Computed values

- monoclinic Ga2O3, Hf_Ga-Hf_Ga complex: PBE0 pairing energy ((Hf_Ga-Hf_Ga)[2+] from Hf_Ga[1+] + Hf_Ga[1+], energy cost of separating the pair) -0.32 eV
- Bi3Ga3Au4 (space group P3m1): revTPSS DOS within ~0.2 eV of EF 0.420 states/eV per atom
- Ni(VO)2(PO4)2 (space group P21/c): r2SCAN+U average on-site IFC (Ni) 205 N/m, average on-site IFC (V) 494 N/m, average on-site IFC (P) 981 N/m, average on-site IFC (O) 339 N/m
- Rb2NaMoCl6 (space group Fm-3m): r2SCAN+U+rVV10 largest spin magnetic moment in an atom-centered sphere 2.13 μB
- SrEuO2H2Br2 (space group Cm): DFT (r2SCAN) calculated minimum direct band gap 0.70 eV
- CdHgPo2 (space group R3m): r2SCAN+rVV10 mean Bader basin volume V_Bader of Hg 32.4 Å^3, mean Bader basin volume V_Bader of Cd 27.0 Å^3, mean Bader basin volume V_Bader of Po 46.0 Å^3
- SrHfO3 (space group Cmcm): DFT (r2SCAN) E_f -3.65 eV atom⁻¹ [expt.: SrHfO3 (monoclinic): formation enthalpy -1827 kJ/mol]
- Zn4PbTe5 (space group Imm2): DFT (PBEsol) cell volume per atom 30.8 Å3/atom
- Pt5Ge (space group C2/m): DFT (r2SCAN) 44 component of the elastic stiffness tensor in Voigt notation 74.7 GPa, 55 component of the elastic stiffness tensor in Voigt notation 48.0 GPa, 66 component of the elastic stiffness tensor in Voigt notation 60.4 GPa, 15 component of the elastic stiffness tensor in Voigt notation 0.2 GPa, 25 component of the elastic stiffness tensor in Voigt notation -2.7 GPa, 35 component of the elastic stiffness tensor in Voigt notation -1.4 GPa
- RuNO2F6 (space group Cmmm), external pressure of 3 GPa: r2SCAN+D3(BJ) maximum site-projected spin moment 1.811 μB
- Ti3TaC4 (space group Cmmm): DFT (r2SCAN) bulk modulus 282 GPa
- elpasolite AmNaCs2Cl6: r2SCAN+rVV10 spontaneous magnetization 0.22 T